Simulation summary

Formula	Space group	System	Method	Remark	Result
PtAu2Sn2Sb2	C2/m	119Sn Mössbauer spectrum	r2SCAN	-	isomer shift against CaSnO3 or SnO2 (Sn) 2.32 mm/s; quadrupole splitting (Sn) -1.38 mm/s; field gradient Vzz (Sn) 16.7 ×10²¹ V/m²; field gradient's asymmetry (Sn) 0.04
Rb₃LiTl₂F₉	P3̄m1, trigonal	-	r2SCAN	-	daylight through a 10 nm film 95 %; width of hyperbolic range 0.78 eV; mean interband ε2 from 800 to 2500 nm 0.95
amorphous gallium-oxygen (40 at.% Ga and 60 at.% O)	-	As-on-Ga substitution (AsGa), mean across sites	HSE06	this method failed its lab check; a learned potential made the glass	transition level above valence band (+2/+1) 2.99 eV; transition level below conduction band (+2/+1) 0.76 eV; transition level above valence band (+1/0) 1.88 eV; transition level below conduction band (+1/0) 1.86 eV; transition level above valence band (+2/0) 2.44 eV; transition level below conduction band (+2/0) 1.31 eV
Sr₂CoF₆	P2₁/c, monoclinic	(102̄) face, top layer F, then F and Sr	r2SCAN+U	-	surface energy 0.38 J/m2
ordered Hg₀.₇₅Zn₀.₂₅S	P4̄3m, cubic	F-on-S substitution (FS), growth conditions giving the lowest defect formation energy	r2SCAN+rVV10 with HSE06 band edges	-	formation energy with Fermi level in mid gap 0.46 eV
MgZn2-type ThTc₂	-	-	r2SCAN	-	resistivity at 300 K (a) 49 μΩ cm; resistivity at 300 K (c) 130 μΩ cm
Ni(111)/tetragonal zirconia-structured HfO₂(001) interface	-	-	r2SCAN+rVV10	this method failed a lab check: a work of adhesion's change between two substrates	work of separation 1.40 J/m²; work of adhesion (at most twice the metal's surface energy) 1.40 J/m²; contact angle 116 degrees
BaPt₂Al₂	P2₁/c, monoclinic	-	r2SCAN	-	states at Fermi level with spin-orbit coupling 0.39 per eV per atom